{"formula": "As₃LaMg₃", "sg": "R3̄", "case": "300 K", "xc": "r²SCAN+rVV10", "frequency at 50% cumulative lattice thermal conductivity [cm⁻¹]": 45, "frequency at 90% cumulative lattice thermal conductivity [cm⁻¹]": 93}
{"formula": "MoSSe", "sg": "P3̄m1", "case": "600 K", "xc": "r²SCAN+rVV10", "frequency at 50% cumulative lattice thermal conductivity [cm⁻¹]": 86, "frequency at 90% cumulative lattice thermal conductivity [cm⁻¹]": 145}
{"formula": "Sn3Se2S2", "sg": "C2/m", "case": "at 600 K", "xc": "r²SCAN+rVV10", "frequency at 50% cumulative lattice thermal conductivity [cm⁻¹]": 35, "frequency at 90% cumulative lattice thermal conductivity [cm⁻¹]": 133}
{"formula": "AlBaN₇O₂Si₅", "sg": "P1", "case": "600 K", "xc": "r²SCAN", "frequency at 50% cumulative lattice thermal conductivity [cm⁻¹]": 197, "frequency at 90% cumulative lattice thermal conductivity [cm⁻¹]": 513}
{"formula": "Cs3Sr2USe6", "sg": "C2/m", "case": "at 300 K", "xc": "r²SCAN+rVV10", "frequency at 50% cumulative lattice thermal conductivity [cm⁻¹]": 30, "frequency at 90% cumulative lattice thermal conductivity [cm⁻¹]": 88}
{"formula": "β-Li3TaO4", "sg": "C2/c", "case": "at 300 K", "xc": "r²SCAN", "frequency at 50% cumulative lattice thermal conductivity [cm⁻¹]": 53, "frequency at 90% cumulative lattice thermal conductivity [cm⁻¹]": 152}
{"formula": "D022 Al₃Ti", "case": "600 K", "xc": "r²SCAN", "frequency at 50% cumulative lattice thermal conductivity [cm⁻¹]": 205, "frequency at 90% cumulative lattice thermal conductivity [cm⁻¹]": 293}
{"formula": "CdI2-type Cl₂V", "case": "300 K", "xc": "r²SCAN+U+rVV10", "frequency at 50% cumulative lattice thermal conductivity [cm⁻¹]": 78, "frequency at 90% cumulative lattice thermal conductivity [cm⁻¹]": 139}
{"formula": "O₃RuSr", "sg": "Pnma", "case": "300 K", "xc": "r²SCAN", "frequency at 50% cumulative lattice thermal conductivity [cm⁻¹]": 72, "frequency at 90% cumulative lattice thermal conductivity [cm⁻¹]": 357}
{"formula": "Pt₃Ta", "sg": "Pmmn", "case": "300 K", "xc": "r²SCAN", "frequency at 50% cumulative lattice thermal conductivity [cm⁻¹]": 79, "frequency at 90% cumulative lattice thermal conductivity [cm⁻¹]": 137}
{"formula": "Ni3O4", "sg": "Cmmm", "case": "at 300 K", "xc": "r²SCAN+U", "frequency at 50% cumulative lattice thermal conductivity [cm⁻¹]": 97, "frequency at 90% cumulative lattice thermal conductivity [cm⁻¹]": 254}
{"formula": "Al₄BaO₈Sr", "sg": "Imm2", "case": "600 K", "xc": "r²SCAN", "frequency at 50% cumulative lattice thermal conductivity [cm⁻¹]": 70, "frequency at 90% cumulative lattice thermal conductivity [cm⁻¹]": 516}